Simulation summary

| compound | symmetry | case | method | remark | result |
|---|---|---|---|---|---|
| SrMgSi | Pnma | holes | r2SCAN with spin–orbit coupling | The undoped crystal's own electrons and holes change the coefficient by 10 μV/K or more up to 10¹⁸ per cm³ at 300 K, up to 10¹⁹ at 600 K and up to 10²⁰ at 900 K, and the second set's often at heavier doping and lower temperature too. Those values, of which some even have their sign reversed, hang on the gap, and on giving electrons and holes the same relaxation time. r2SCAN usually makes a gap too narrow. HSE06 gives these bands a gap of 0.35 eV | thermoelectric power at 900 K and a carrier density of 1e+18 cm⁻³ -46 uV/K; thermoelectric power at 900 K and a carrier density of 1e+19 cm⁻³ 13 uV/K; thermoelectric power at 900 K and a carrier density of 1e+20 cm⁻³ 212 uV/K; thermoelectric power at 900 K and a carrier density of 1e+21 cm⁻³ 97 uV/K |
| Sr3SnTe4 | No. 123 | p-type carriers | HSE06 with spin–orbit coupling | - | thermoelectric power at 900 K and a carrier density of 1e+18 cm⁻³ 537 uV/K; thermoelectric power at 900 K and a carrier density of 1e+19 cm⁻³ 348 uV/K; thermoelectric power at 900 K and a carrier density of 1e+20 cm⁻³ 173 uV/K; thermoelectric power at 900 K and a carrier density of 1e+21 cm⁻³ 83 uV/K |
| Y2ZnSe4 spinel | - | p-type carriers | r2SCAN with spin–orbit coupling | The undoped crystal's own electrons and holes change the coefficient by 10 μV/K or more up to 10¹⁸ per cm³ at 600 K and up to 10¹⁹ at 900 K, and the second set's often at heavier doping and lower temperature too. Those values, of which some even have their sign reversed, hang on the gap, and on giving electrons and holes the same relaxation time. r2SCAN usually makes a gap too narrow. HSE06 gives these bands a gap of 0.91 eV | thermoelectric power at 900 K and a carrier density of 1e+18 cm⁻³ -82 uV/K; thermoelectric power at 900 K and a carrier density of 1e+19 cm⁻³ 352 uV/K; thermoelectric power at 900 K and a carrier density of 1e+20 cm⁻³ 261 uV/K; thermoelectric power at 900 K and a carrier density of 1e+21 cm⁻³ 105 uV/K |
| Ga2Ge2O7 | P21/c | electrons | r2SCAN with spin–orbit coupling | - | thermoelectric power at 900 K and a carrier density of 1e+18 cm⁻³ -489 uV/K; thermoelectric power at 900 K and a carrier density of 1e+19 cm⁻³ -294 uV/K; thermoelectric power at 900 K and a carrier density of 1e+20 cm⁻³ -123 uV/K |
| Tl2Au2P2Se6 | No. 12 | p-type carriers | HSE06 with spin–orbit coupling | - | thermoelectric power at 900 K and a carrier density of 1e+18 cm⁻³ 694 uV/K; thermoelectric power at 900 K and a carrier density of 1e+19 cm⁻³ 497 uV/K; thermoelectric power at 900 K and a carrier density of 1e+20 cm⁻³ 300 uV/K; thermoelectric power at 900 K and a carrier density of 1e+21 cm⁻³ 114 uV/K |
| double perovskite Sr2AlTaO6 | - | p-type carriers | r2SCAN with spin–orbit coupling | - | thermoelectric power at 900 K and a carrier density of 1e+18 cm⁻³ 840 uV/K; thermoelectric power at 900 K and a carrier density of 1e+19 cm⁻³ 642 uV/K; thermoelectric power at 900 K and a carrier density of 1e+20 cm⁻³ 444 uV/K; thermoelectric power at 900 K and a carrier density of 1e+21 cm⁻³ 247 uV/K |
| Mg2ZnMoO6 | R3 | electrons | r2SCAN with spin–orbit coupling | - | thermoelectric power at 900 K and a carrier density of 1e+18 cm⁻³ -840 uV/K; thermoelectric power at 900 K and a carrier density of 1e+19 cm⁻³ -641 uV/K; thermoelectric power at 900 K and a carrier density of 1e+20 cm⁻³ -442 uV/K; thermoelectric power at 900 K and a carrier density of 1e+21 cm⁻³ -242 uV/K |
| LuPdAs | No. 189 | p-type carriers | r2SCAN with spin–orbit coupling | The undoped crystal's own electrons and holes change the coefficient by 10 μV/K or more up to 10²⁰ per cm³ at 300 K, up to 10²¹ at 600 K and up to 10²¹ at 900 K, and the second set's often at heavier doping and lower temperature too. Those values, of which some even have their sign reversed, hang on the overlap, and on giving electrons and holes the same relaxation time. r2SCAN can close a real gap. HSE06 gives these bands no gap | thermoelectric power at 900 K and a carrier density of 1e+18 cm⁻³ -3 uV/K; thermoelectric power at 900 K and a carrier density of 1e+19 cm⁻³ -2 uV/K; thermoelectric power at 900 K and a carrier density of 1e+20 cm⁻³ 4 uV/K; thermoelectric power at 900 K and a carrier density of 1e+21 cm⁻³ 38 uV/K |
| Mg3Te2Se | No. 9 | n-type carriers | r2SCAN with spin–orbit coupling | - | thermoelectric power at 900 K and a carrier density of 1e+18 cm⁻³ -522 uV/K; thermoelectric power at 900 K and a carrier density of 1e+19 cm⁻³ -334 uV/K; thermoelectric power at 900 K and a carrier density of 1e+20 cm⁻³ -193 uV/K |
| L12 ZrPt3 | - | p-type carriers | HSE06 with spin–orbit coupling | - | thermoelectric power at 900 K and a carrier density of 1e+18 cm⁻³ -11 uV/K; thermoelectric power at 900 K and a carrier density of 1e+19 cm⁻³ -10 uV/K; thermoelectric power at 900 K and a carrier density of 1e+20 cm⁻³ -8 uV/K; thermoelectric power at 900 K and a carrier density of 1e+21 cm⁻³ 9 uV/K |
| Ca4V2O9 | No. 165 | n-type carriers | HSE06 with spin–orbit coupling | The electrons are so heavy that they may hop rather than move in bands, which the calculation assumes | thermoelectric power at 900 K and a carrier density of 1e+18 cm⁻³ -861 uV/K; thermoelectric power at 900 K and a carrier density of 1e+19 cm⁻³ -662 uV/K; thermoelectric power at 900 K and a carrier density of 1e+20 cm⁻³ -464 uV/K; thermoelectric power at 900 K and a carrier density of 1e+21 cm⁻³ -265 uV/K |
| NaReO4 | I41/a | holes | r2SCAN with spin–orbit coupling | - | thermoelectric power at 900 K and a carrier density of 1e+18 cm⁻³ 886 uV/K; thermoelectric power at 900 K and a carrier density of 1e+19 cm⁻³ 688 uV/K; thermoelectric power at 900 K and a carrier density of 1e+20 cm⁻³ 490 uV/K; thermoelectric power at 900 K and a carrier density of 1e+21 cm⁻³ 295 uV/K |
| Ba8ZrTi7O24 | No. 107 | p-type carriers | r2SCAN with spin–orbit coupling | - | thermoelectric power at 900 K and a carrier density of 1e+18 cm⁻³ 757 uV/K; thermoelectric power at 900 K and a carrier density of 1e+19 cm⁻³ 558 uV/K; thermoelectric power at 900 K and a carrier density of 1e+20 cm⁻³ 360 uV/K; thermoelectric power at 900 K and a carrier density of 1e+21 cm⁻³ 166 uV/K |
| BaSrCr2O8 | No. 148 | n-type carriers | r2SCAN with spin–orbit coupling | The electrons are so heavy that they may hop rather than move in bands, which the calculation assumes | thermoelectric power at 900 K and a carrier density of 1e+18 cm⁻³ -899 uV/K; thermoelectric power at 900 K and a carrier density of 1e+19 cm⁻³ -700 uV/K; thermoelectric power at 900 K and a carrier density of 1e+20 cm⁻³ -502 uV/K; thermoelectric power at 900 K and a carrier density of 1e+21 cm⁻³ -303 uV/K |
| KMgP | No. 129 | p-type carriers | r2SCAN with spin–orbit coupling | - | thermoelectric power at 900 K and a carrier density of 1e+18 cm⁻³ 789 uV/K; thermoelectric power at 900 K and a carrier density of 1e+19 cm⁻³ 591 uV/K; thermoelectric power at 900 K and a carrier density of 1e+20 cm⁻³ 394 uV/K; thermoelectric power at 900 K and a carrier density of 1e+21 cm⁻³ 203 uV/K |
| CaPO3F·2H2O | P-1 | holes | HSE06 with spin–orbit coupling | The holes are so heavy that they may hop rather than move in bands, which the calculation assumes | thermoelectric power at 900 K and a carrier density of 1e+18 cm⁻³ 814 uV/K; thermoelectric power at 900 K and a carrier density of 1e+19 cm⁻³ 616 uV/K; thermoelectric power at 900 K and a carrier density of 1e+20 cm⁻³ 417 uV/K; thermoelectric power at 900 K and a carrier density of 1e+21 cm⁻³ 216 uV/K |
| ZrRh3B | No. 221 | n-type carriers | HSE06 with spin–orbit coupling | - | thermoelectric power at 900 K and a carrier density of 1e+18 cm⁻³ -1 uV/K; thermoelectric power at 900 K and a carrier density of 1e+19 cm⁻³ -4 uV/K; thermoelectric power at 900 K and a carrier density of 1e+20 cm⁻³ -31 uV/K; thermoelectric power at 900 K and a carrier density of 1e+21 cm⁻³ -55 uV/K |
| WSb2O6 | No. 2 | p-type carriers | r2SCAN with spin–orbit coupling | - | thermoelectric power at 900 K and a carrier density of 1e+18 cm⁻³ 745 uV/K; thermoelectric power at 900 K and a carrier density of 1e+19 cm⁻³ 547 uV/K; thermoelectric power at 900 K and a carrier density of 1e+20 cm⁻³ 349 uV/K; thermoelectric power at 900 K and a carrier density of 1e+21 cm⁻³ 155 uV/K |
| MgPtF6 | R-3 | electrons | HSE06 with spin–orbit coupling | - | thermoelectric power at 900 K and a carrier density of 1e+18 cm⁻³ -854 uV/K; thermoelectric power at 900 K and a carrier density of 1e+19 cm⁻³ -655 uV/K; thermoelectric power at 900 K and a carrier density of 1e+20 cm⁻³ -457 uV/K; thermoelectric power at 900 K and a carrier density of 1e+21 cm⁻³ -258 uV/K |
| Dy3InC | No. 221 | n-type carriers | r2SCAN with spin–orbit coupling | The undoped crystal's own electrons and holes change the coefficient by 10 μV/K or more up to 10²⁰ per cm³ at 300 K, up to 10²⁰ at 600 K and up to 10²¹ at 900 K, and the second set's often at heavier doping and lower temperature too. Those values hang on the overlap, and on giving electrons and holes the same relaxation time. r2SCAN can close a real gap. In the DFT code and without spin-orbit coupling, HSE06 gives these bands no gap | thermoelectric power at 900 K and a carrier density of 1e+18 cm⁻³ -25 uV/K; thermoelectric power at 900 K and a carrier density of 1e+19 cm⁻³ -27 uV/K; thermoelectric power at 900 K and a carrier density of 1e+20 cm⁻³ -44 uV/K; thermoelectric power at 900 K and a carrier density of 1e+21 cm⁻³ -91 uV/K |
| Ba3Si2As4 | C2/c | electrons | HSE06 with spin–orbit coupling | - | thermoelectric power at 900 K and a carrier density of 1e+18 cm⁻³ -611 uV/K; thermoelectric power at 900 K and a carrier density of 1e+19 cm⁻³ -415 uV/K; thermoelectric power at 900 K and a carrier density of 1e+20 cm⁻³ -232 uV/K; thermoelectric power at 900 K and a carrier density of 1e+21 cm⁻³ -82 uV/K |
| Ag2MgSnS4 | No. 111 | p-type carriers | r2SCAN with spin–orbit coupling | The undoped crystal's own electrons and holes change the coefficient by 10 μV/K or more up to 10¹⁹ per cm³ at 900 K, and the second set's often at heavier doping and lower temperature too. Those values hang on the gap, and on giving electrons and holes the same relaxation time. r2SCAN usually makes a gap too narrow. HSE06 gives these bands a gap of 1.58 eV | thermoelectric power at 900 K and a carrier density of 1e+18 cm⁻³ 243 uV/K; thermoelectric power at 900 K and a carrier density of 1e+19 cm⁻³ 579 uV/K; thermoelectric power at 900 K and a carrier density of 1e+20 cm⁻³ 392 uV/K; thermoelectric power at 900 K and a carrier density of 1e+21 cm⁻³ 205 uV/K |
| BaCdGe | No. 194 | p-type carriers | HSE06 with spin–orbit coupling | - | thermoelectric power at 900 K and a carrier density of 1e+18 cm⁻³ 7 uV/K; thermoelectric power at 900 K and a carrier density of 1e+19 cm⁻³ 11 uV/K; thermoelectric power at 900 K and a carrier density of 1e+20 cm⁻³ 43 uV/K; thermoelectric power at 900 K and a carrier density of 1e+21 cm⁻³ 52 uV/K |
| Sr3Al2Si2 | No. 71 | p-type carriers | r2SCAN with spin–orbit coupling | The undoped crystal's own electrons and holes change the coefficient by 10 μV/K or more up to 10²¹ per cm³ at 300 K, up to 10²¹ at 600 K and up to 10²¹ at 900 K, and the second set's often at heavier doping and lower temperature too. Those values, of which some even have their sign reversed, hang on the overlap, and on giving electrons and holes the same relaxation time. r2SCAN can close a real gap. HSE06 gives these bands no gap | thermoelectric power at 900 K and a carrier density of 1e+18 cm⁻³ -9 uV/K; thermoelectric power at 900 K and a carrier density of 1e+19 cm⁻³ -9 uV/K; thermoelectric power at 900 K and a carrier density of 1e+20 cm⁻³ -9 uV/K; thermoelectric power at 900 K and a carrier density of 1e+21 cm⁻³ -12 uV/K |
| CaZnGe | No. 187 | p-type carriers | HSE06 with spin–orbit coupling | - | thermoelectric power at 900 K and a carrier density of 1e+21 cm⁻³ 27 uV/K |
| CaGa2As2O7 | R32 | holes | HSE06 with spin–orbit coupling | - | thermoelectric power at 900 K and a carrier density of 1e+18 cm⁻³ 839 uV/K; thermoelectric power at 900 K and a carrier density of 1e+19 cm⁻³ 641 uV/K; thermoelectric power at 900 K and a carrier density of 1e+20 cm⁻³ 442 uV/K; thermoelectric power at 900 K and a carrier density of 1e+21 cm⁻³ 243 uV/K |
| ZrSe2 | No. 186 | n-type carriers | r2SCAN with spin–orbit coupling | The undoped crystal's own electrons and holes change the coefficient by 10 μV/K or more up to 10¹⁸ per cm³ at 600 K and up to 10¹⁹ at 900 K, and the second set's often at heavier doping and lower temperature too. Those values hang on the gap, and on giving electrons and holes the same relaxation time. r2SCAN usually makes a gap too narrow. HSE06 gives these bands a gap of 0.92 eV | thermoelectric power at 900 K and a carrier density of 1e+19 cm⁻³ -303 uV/K; thermoelectric power at 900 K and a carrier density of 1e+20 cm⁻³ -364 uV/K; thermoelectric power at 900 K and a carrier density of 1e+21 cm⁻³ -174 uV/K |
| Sr3GeO | No. 74 | p-type carriers | r2SCAN with spin–orbit coupling | The undoped crystal's own electrons and holes change the coefficient by 10 μV/K or more up to 10¹⁸ per cm³ at 600 K and up to 10¹⁹ at 900 K, and the second set's often at heavier doping and lower temperature too. Those values hang on the gap, and on giving electrons and holes the same relaxation time. r2SCAN usually makes a gap too narrow. HSE06 gives these bands a gap of 0.56 eV | thermoelectric power at 900 K and a carrier density of 1e+18 cm⁻³ 66 uV/K; thermoelectric power at 900 K and a carrier density of 1e+19 cm⁻³ 295 uV/K; thermoelectric power at 900 K and a carrier density of 1e+20 cm⁻³ 193 uV/K; thermoelectric power at 900 K and a carrier density of 1e+21 cm⁻³ 78 uV/K |
| Zn2SnO4 | P4122 | electrons | HSE06 with spin–orbit coupling | - | thermoelectric power at 900 K and a carrier density of 1e+18 cm⁻³ -464 uV/K; thermoelectric power at 900 K and a carrier density of 1e+19 cm⁻³ -270 uV/K; thermoelectric power at 900 K and a carrier density of 1e+20 cm⁻³ -105 uV/K |
| Zn3BeSe4 | I-42m | holes | r2SCAN with spin–orbit coupling | - | thermoelectric power at 900 K and a carrier density of 1e+18 cm⁻³ 677 uV/K; thermoelectric power at 900 K and a carrier density of 1e+19 cm⁻³ 480 uV/K; thermoelectric power at 900 K and a carrier density of 1e+20 cm⁻³ 288 uV/K; thermoelectric power at 900 K and a carrier density of 1e+21 cm⁻³ 133 uV/K |
| K2CdPb | No. 63 | n-type carriers | r2SCAN with spin–orbit coupling | The undoped crystal's own electrons and holes change the coefficient by 10 μV/K or more up to 10¹⁸ per cm³ at 300 K, up to 10¹⁹ at 600 K and up to 10²⁰ at 900 K, and the second set's often at heavier doping and lower temperature too. Those values hang on the gap, and on giving electrons and holes the same relaxation time. r2SCAN usually makes a gap too narrow. HSE06 gives these bands a gap of 0.36 eV | thermoelectric power at 900 K and a carrier density of 1e+18 cm⁻³ -97 uV/K; thermoelectric power at 900 K and a carrier density of 1e+19 cm⁻³ -109 uV/K; thermoelectric power at 900 K and a carrier density of 1e+20 cm⁻³ -174 uV/K; thermoelectric power at 900 K and a carrier density of 1e+21 cm⁻³ -90 uV/K |
| SrTaAsO6 | No. 149 | n-type carriers | HSE06 with spin–orbit coupling | - | thermoelectric power at 900 K and a carrier density of 1e+18 cm⁻³ -604 uV/K; thermoelectric power at 900 K and a carrier density of 1e+19 cm⁻³ -406 uV/K; thermoelectric power at 900 K and a carrier density of 1e+20 cm⁻³ -218 uV/K; thermoelectric power at 900 K and a carrier density of 1e+21 cm⁻³ -75 uV/K |